First-principles data

When the Ba-Ca-Pt-Sn compound BaCaPt2Sn2 (space group #164) is calculated with DFT-r2SCAN (remark: metallic, and in good metals electrons carry most of the heat), the B/G ratio is 2.36, the vl is 3.43 km/s, the sound velocity vT (shear mode) is 1.79 km/s, the average sound velocity is 2.00 km/s, the Debye temperature (ΘD) is 201 K and the κ_min is 0.45 W/m·K.